According to r2SCAN with hybrid band edges, the 4H-SiC–a-Al0.9Tm0.1O1.5 interface (remark: a learned potential made the glass; this method failed a lab check: barrier for electrons; 4f levels left out) has a conduction-band offset ΔE_c (Al0.9Tm0.1O1.5 relative to 4H-SiC) of 0.943 eV.
At the hybrid DFT (HSE06) level, Se2S (space group P2/c) shows a calculated lowest direct bandgap of 2.00 eV.
According to r2SCAN+U, BaLu2MnO5 (space group Pnma, no. 62) has a shear modulus of 69 GPa and an elastic modulus of 178 GPa.
According to DFT (r2SCAN), SmCo2P2 (space group I4/mmm, no. 139) has a second-order elastic constant C11 of 311 GPa, a second-order elastic constant C12 of 70.1 GPa, a second-order elastic constant C13 of 88.8 GPa, a second-order elastic constant C33 of 186 GPa, a second-order elastic constant C44 of 122 GPa and a second-order elastic constant C66 of 108 GPa.